DFT results

We ran DFT (r2SCAN) on rhombohedral CsAgCl2 (R-3m, no. 166) and found that its total magnetic moment per formula unit is 0.00 μB.
When orthorhombic Mn2FeAl (Imm2, no. 44) is calculated with DFT (r2SCAN), the net magnetic moment per formula unit is 0.00 μB.